Mg4(CN2)N2 in Pnma, no. 62 was studied in r2SCAN meta-GGA, where its vertical energy gap from the conduction band edge to the next band up equals 0.85 eV, its minimum energy spacing between the highest and second-highest valence bands near the band edge equals 0.00 eV, its lowest hole effective mass in any crystal direction equals 0.37 m_0, its largest principal effective mass of holes equals 23.46 m_0, its splitting between the spin-up and spin-down valence band maxima equals 0.00 eV and its energy separation between the highest and second-highest valence bands at the VBM k-point equals 0.07 eV.
Li2CdGeS4 in Pmn2_1, no. 31 was studied in r2SCAN+rVV10, where its vertical energy gap from the conduction band edge to the next band up equals 0.57 eV, its minimum energy spacing between the highest and second-highest valence bands near the band edge equals 0.02 eV, its lowest hole effective mass in any crystal direction equals 0.73 m_0, its largest principal effective mass of holes equals 4.30 m_0, its splitting between the spin-up and spin-down valence band maxima equals 0.00 eV and its energy separation between the highest and second-highest valence bands at the VBM k-point equals 0.09 eV.